{"formula": "Li2Ca2Si2O7", "sg": "P6122", "xc": "DFT (r2SCAN)", "lattice vibrational entropy at 50 K [J/(mol K)]": 9, "lattice vibrational entropy at 100 K [J/(mol K)]": 43, "lattice vibrational entropy at 200 K [J/(mol K)]": 127, "lattice vibrational entropy at 298 K [J/(mol K)]": 207, "lattice vibrational entropy at 600 K [J/(mol K)]": 387, "lattice vibrational entropy at 1000 K [J/(mol K)]": 541}
{"formula": "TlSmSe2", "sg": "R-3m", "xc": "r²SCAN+rVV10", "lattice vibrational entropy at 50 K [J/(mol K)]": 38.8, "lattice vibrational entropy at 100 K [J/(mol K)]": 86.8, "lattice vibrational entropy at 200 K [J/(mol K)]": 149.2, "lattice vibrational entropy at 298 K [J/(mol K)]": 187.6, "lattice vibrational entropy at 600 K [J/(mol K)]": 256.4, "lattice vibrational entropy at 1000 K [J/(mol K)]": 307.2}
{"formula": "AgPtIrO6", "sg": "P-31c", "xc": "DFT (r2SCAN)", "lattice vibrational entropy at 50 K [J/(mol K)]": 17.1, "lattice vibrational entropy at 100 K [J/(mol K)]": 52.2, "lattice vibrational entropy at 200 K [J/(mol K)]": 122.4, "lattice vibrational entropy at 298 K [J/(mol K)]": 182.7, "lattice vibrational entropy at 600 K [J/(mol K)]": 317.7, "lattice vibrational entropy at 1000 K [J/(mol K)]": 426.6}
{"formula": "WCa2SrN4", "sg": "Pmn21, no. 31", "xc": "DFT (r2SCAN)", "lattice vibrational entropy at 50 K [J/(mol K)]": 16.0, "lattice vibrational entropy at 100 K [J/(mol K)]": 51.2, "lattice vibrational entropy at 200 K [J/(mol K)]": 120.0, "lattice vibrational entropy at 298 K [J/(mol K)]": 176.8, "lattice vibrational entropy at 600 K [J/(mol K)]": 296.8, "lattice vibrational entropy at 1000 K [J/(mol K)]": 393.6}
{"formula": "TiCa2O4", "sg": "Pnma, no. 62", "xc": "DFT (r2SCAN)", "lattice vibrational entropy at 50 K [J/(mol K)]": 5.6, "lattice vibrational entropy at 100 K [J/(mol K)]": 28.7, "lattice vibrational entropy at 200 K [J/(mol K)]": 84.7, "lattice vibrational entropy at 298 K [J/(mol K)]": 133.7, "lattice vibrational entropy at 600 K [J/(mol K)]": 238.7, "lattice vibrational entropy at 1000 K [J/(mol K)]": 324.1}
{"formula": "ScSr2F7", "sg": "P21/c, no. 14", "xc": "DFT (r2SCAN)", "lattice vibrational entropy at 50 K [J/(mol K)]": 17, "lattice vibrational entropy at 100 K [J/(mol K)]": 66, "lattice vibrational entropy at 200 K [J/(mol K)]": 169, "lattice vibrational entropy at 298 K [J/(mol K)]": 250, "lattice vibrational entropy at 600 K [J/(mol K)]": 411, "lattice vibrational entropy at 1000 K [J/(mol K)]": 535}
{"formula": "orthorhombic zinc germanium nitride (ZnGeN2)", "sg": "Pna21, no. 33", "xc": "DFT (r2SCAN)", "lattice vibrational entropy at 50 K [J/(mol K)]": 2.8, "lattice vibrational entropy at 100 K [J/(mol K)]": 14.8, "lattice vibrational entropy at 200 K [J/(mol K)]": 42.8, "lattice vibrational entropy at 298 K [J/(mol K)]": 67.6, "lattice vibrational entropy at 600 K [J/(mol K)]": 124.4, "lattice vibrational entropy at 1000 K [J/(mol K)]": 172.4}
{"formula": "CuPr2BaO5", "sg": "P4/mbm, no. 127", "xc": "DFT (r2SCAN)", "lattice vibrational entropy at 50 K [J/(mol K)]": 18.9, "lattice vibrational entropy at 100 K [J/(mol K)]": 67.5, "lattice vibrational entropy at 200 K [J/(mol K)]": 160.2, "lattice vibrational entropy at 298 K [J/(mol K)]": 231.3, "lattice vibrational entropy at 600 K [J/(mol K)]": 374.4, "lattice vibrational entropy at 1000 K [J/(mol K)]": 486.0}